Formula; Symmetry; Method; Volume dependence of the magnetic moment, ∂ln m/∂ln V; Bulk modulus [GPa]
Sc₃TaMn₈; #1; r2SCAN; 1.33; 72.9
LuTi₂Ga₄; #139; r2SCAN; 1.29; 105
La₂CoPtGe₄; #38; r2SCAN; 6.66; 95.4
Ba₃Fe₃N₅; #2; r2SCAN; 0.71; 73.3
Sc₄CoPd; #15; r2SCAN; 1.14; 67.5
Fe₄Al₃Si; #123; r2SCAN; 0.99; 164
SrCuMnS₃; #11; r2SCAN; 0.44; 52.3
Ni₄As₃SeS₄; #146; r2SCAN; 3.52; 99.3
perovskite CaOsO₃; -; r2SCAN; 0.38; 197
C₁₄H₁₁EuN₂O₁₁; #2; r2SCAN+rVV10; -0.03; 25.4
V₄GePN₂; #187; r2SCAN; 6.16; 161
CaMnRuAs₂; #119; r2SCAN; 0.59; 68.2
low-temperature phase manganese bismuth; #194; r2SCAN; 0.60; 47.9
KTiCl₃; #1; r2SCAN+U+rVV10; 0.11; 16.5
NiPd₂; #139; r2SCAN; 0.31; 187
TaNiRh₂; #123; r2SCAN; 1.70; 265
Ti₂AuAl; #123; r2SCAN; 0.33; 137
CoHf3Se6; R-3; r2SCAN; 0.17; 58.6
CoTi₃V₂(PO₄)₆; #1; r2SCAN+U; 0.00; 134
Y3Co7Si2; R-3m; r2SCAN; 1.59; 129
Zr2N; P-3m1; r2SCAN; -2.32; 160
HfTa2Se4S2; Pm; r2SCAN+rVV10; 0.62; 33.9
Fe2CoGa; P4/mmm; r2SCAN; 0.74; 158
FeGe2F6; C2/c; r2SCAN+U+rVV10; -0.04; 16.5
CrPd3Au2; Cmmm; r2SCAN; 0.49; 161
TiW; Cmmm; r2SCAN; 2.03; 187
FeNi₂PdN; #123; r2SCAN; 0.49; 214
Hf₂CoSb; #11; r2SCAN; 4.68; 123
EuV₂Al₂₀; #227; r2SCAN; 0.18; 97.2
TiFe₄In; #216; r2SCAN; 1.17; 124
Sr₅Zn₃; #140; r2SCAN; 0.10; 21.6
ZrCrAs₂; #164; r2SCAN; 0.79; 106